MS-PBEl gives Ta<sub>2</sub>V (I4/mmm) a unit-cell volume of 97.86 Å³ and a number of atoms in the cell of 6.